First-principles data

At the r²SCAN level, Sr3Pd4Ge4 [Immm] shows a unscreened plasma energy of free electrons of 3.88 eV, a least unscreened plasma energy over polarisations of 2.48 eV, a lowest plasmon of 12.81 eV, a plasmonic quality −ε1/ε2 at 633 nm of 0.79 and a sunlight absorbed by an opaque piece of 41 %.
According to r2SCAN with HSE06 band edges, Cr_{Ga} in triclinic Ga7AlO12 [P-1] (2i site at (0.09, 0.09, 0.7), under the growth conditions most favorable for the defect) has a formation energy with Fermi level in mid gap of 0.75 eV.